First-principles data

1. scandium orthophosphate [P2$_{1}$/c], on the lattice of ScSbO4: HSE12 computed smallest direct gap 4.553 eV
2. HgFeF$_{6}$ [P$\bar{1}$]: r²SCAN+U Neel temperature 14 K, mean field temperature 19 K, Curie Weiss temperature 14 K, magnon bandwidth 3.7 meV, fastest magnon speed 0.65 km/s, slowest magnon speed 0.22 km/s
3. CaCu$_{2}$SiS$_{4}$ [I$\bar{4}$2m], -0.8% uniaxial strain along [100]: hybrid DFT (HSE06) lowest optical phonon at the zone centre (negative if imaginary) 69.34 cm⁻¹
4. K$_{2}$Cu$_{3}$P$_{4}$O$_{12}$F$_{4}$ [P2$_{1}$/c], at 300 K: DFT (r2SCAN) lattice thermal conductivity 0.90 W/(m K), isotopically pure lattice thermal conductivity 0.90 W/(m K), lattice thermal conductivity in 100 nm grains 0.84 W/(m K), lattice thermal diffusivity 0.40 mm²/s, isochoric heat capacity 2.27 MJ/(m³ K)